According to HSE06, C<sub>7</sub>H<sub>8</sub>N<sub>2</sub>O<sub>4</sub>S (P-1, #2) has a calculated least direct gap of 3.19 eV and a calculated band gap with spin-orbit coupling of 3.13 eV.

According to HSE06, InMn<sub>2</sub>AgTe<sub>4</sub> (I-42m, #121) has a calculated band gap of 2.1 eV.

According to r2SCAN, Au2F (C2) has a plasma frequency of 5.21 eV, a rms Fermi velocity of 7.86 ×10⁵ m/s, a resistivity times mean free path of 17.3 ×10⁻¹⁶ Ω m², a lowest plasma frequency of 2.53 eV, a highest plasma frequency of 6.32 eV and a resistivity times mean free path along best axis of 12.3 ×10⁻¹⁶ Ω m².

At the r2SCAN+rVV10 level, Sn<sub>2</sub>Cd<sub>2</sub>SbP<sub>3</sub> (C2, #5) shows an elastic constant (C11) of 97.6 GPa, an elastic constant (C12) of 48.2 GPa, an elastic constant (C13) of 35.9 GPa, an elastic constant (C22) of 82.2 GPa, an elastic constant (C23) of 47.8 GPa and an elastic constant (C33) of 97.3 GPa.